At the rev-vdW-DF2 level, MnBi2Se2Te2 (R3m) (remark: another spin order may be lower) shows a net moment of 5.00 μB/formula unit.
According to r²SCAN+U, Cd2MnO3 (P31m) has a total spin moment per formula unit of 0.00 μB.